{"compound": "ScMgRh4Ga2", "space_group": "P4/mmm", "method": "r2SCAN", "volume [Å³/atom]": 14}